DFT results

Li3PbMnO6 (space group P1, triclinic)
functional: r2SCAN
energy above the hull (EAH): 153 meV per atom
atomization energy per atom: 4.17 eV/atom
D_calc: 5.46 g/cm^3
formation energy E_f calculated with spin–orbit coupling (SOC): -1.620 eV/atom

C10H10Br6N2O2U (space group P-1)
functional: r2SCAN+rVV10
energy above the hull (EAH): 193 meV per atom
atomization energy per atom: 4.69 eV/atom
D_calc: 3.13 g/cm^3
formation energy E_f calculated with spin–orbit coupling (SOC): -0.482 eV/atom

Eu(SeO3)Cl (space group Pnma, orthorhombic)
functional: r2SCAN
energy above the hull (EAH): 0.0 meV per atom
atomization energy per atom: 4.34 eV/atom
D_calc: 4.49 g/cm^3

BiCoO(AsO4) (space group P-1, triclinic)
functional: r2SCAN+U
energy above the hull (EAH): 0.0 meV per atom
D_calc: 6.56 g/cm^3
formation energy E_f calculated with spin–orbit coupling (SOC): -1.425 eV/atom

ordered Hg0.5Cd0.5Te (space group Cm, monoclinic)
functional: r2SCAN+rVV10
energy above the hull (EAH): 5 meV per atom
atomization energy per atom: 2.10 eV/atom
D_calc: 6.80 g/cm^3
formation energy E_f calculated with spin–orbit coupling (SOC): -0.339 eV/atom

ordered In0.5Al0.5F2 (space group C2/c, monoclinic)
functional: r2SCAN
energy above the hull (EAH): 22 meV per atom
atomization energy per atom: 4.77 eV/atom
D_calc: 4.50 g/cm^3

CrPaRuO6 (space group P-31c)
functional: r2SCAN+U
energy above the hull (EAH): 213 meV per atom
D_calc: 7.70 g/cm^3
formation energy E_f calculated with spin–orbit coupling (SOC): -2.434 eV/atom

C12H12N2O6 (space group P-1, triclinic)
functional: r2SCAN+rVV10
energy above the hull (EAH): 186 meV per atom
atomization energy per atom: 5.04 eV/atom
D_calc: 1.62 g/cm^3

C14H12Cl2N2 (space group P2_1/c, monoclinic)
functional: r2SCAN+rVV10
energy above the hull (EAH): 314 meV per atom
atomization energy per atom: 4.95 eV/atom
D_calc: 1.54 g/cm^3

erbium cobaltate (space group Pnma, orthorhombic)
functional: r2SCAN+U
remark: 4f levels left out
energy above the hull (EAH): 0.0 meV per atom
D_calc: 9.08 g/cm^3

TlSnAsF6 (space group P3)
functional: r2SCAN+rVV10
energy above the hull (EAH): 92 meV per atom
atomization energy per atom: 3.83 eV/atom
D_calc: 5.43 g/cm^3
formation energy E_f calculated with spin–orbit coupling (SOC): -2.227 eV/atom

anhydrous calcium tartrate (space group C222_1, orthorhombic)
functional: r2SCAN
energy above the hull (EAH): 137 meV per atom
atomization energy per atom: 5.16 eV/atom
D_calc: 2.29 g/cm^3

Na6IrO6 (space group R-3, rhombohedral)
functional: r2SCAN
energy above the hull (EAH): 0.0 meV per atom
atomization energy per atom: 3.80 eV/atom
D_calc: 4.27 g/cm^3
formation energy E_f calculated with spin–orbit coupling (SOC): -1.454 eV/atom

FeGeOS (space group Pca2_1, orthorhombic)
functional: r2SCAN
energy above the hull (EAH): 203 meV per atom
atomization energy per atom: 4.34 eV/atom
D_calc: 4.23 g/cm^3

Ca12As6N (space group R-3, rhombohedral)
functional: r2SCAN+rVV10
energy above the hull (EAH): 111 meV per atom
atomization energy per atom: 3.79 eV/atom
D_calc: 2.93 g/cm^3

BaNb2N4 (space group Cc, monoclinic)
functional: r2SCAN
energy above the hull (EAH): 39 meV per atom
atomization energy per atom: 6.02 eV/atom
D_calc: 4.65 g/cm^3

LaIr3Si7 (space group R-3c, rhombohedral)
functional: r2SCAN
energy above the hull (EAH): 25 meV per atom
atomization energy per atom: 5.98 eV/atom
D_calc: 8.75 g/cm^3
formation energy E_f calculated with spin–orbit coupling (SOC): -0.695 eV/atom

Ag3CrO4Cl (space group P4/nmm, tetragonal)
functional: r2SCAN
energy above the hull (EAH): 4 meV per atom
atomization energy per atom: 3.80 eV/atom
D_calc: 5.54 g/cm^3

Cs3BiO4 (space group P-1, triclinic)
functional: r2SCAN
energy above the hull (EAH): 0.0 meV per atom
atomization energy per atom: 3.35 eV/atom
D_calc: 5.80 g/cm^3
formation energy E_f calculated with spin–orbit coupling (SOC): -1.339 eV/atom

cubic sodium tetraselenophosphate (space group I-43m, cubic)
functional: r2SCAN
energy above the hull (EAH): 0.0 meV per atom
atomization energy per atom: 3.00 eV/atom
D_calc: 3.54 g/cm^3

Rb2K5O2I3 (space group I4/mmm, tetragonal)
functional: r2SCAN+rVV10
energy above the hull (EAH): 0.0 meV per atom
atomization energy per atom: 2.85 eV/atom
D_calc: 3.27 g/cm^3
formation energy E_f calculated with spin–orbit coupling (SOC): -1.485 eV/atom

Fr2NaTlF6 (space group Fm-3m, cubic)
functional: r2SCAN
energy above the hull (EAH): 0.0 meV per atom
D_calc: 6.94 g/cm^3
formation energy E_f calculated with spin–orbit coupling (SOC): -2.636 eV/atom

barium pyroborate (space group P2_1/c, monoclinic)
functional: r2SCAN
energy above the hull (EAH): 11 meV per atom
atomization energy per atom: 6.37 eV/atom
D_calc: 4.31 g/cm^3

Cs3Tl3CuBr8 (space group C2/m, monoclinic)
functional: r2SCAN+rVV10
energy above the hull (EAH): 100 meV per atom
atomization energy per atom: 2.90 eV/atom
D_calc: 4.62 g/cm^3
formation energy E_f calculated with spin–orbit coupling (SOC): -1.168 eV/atom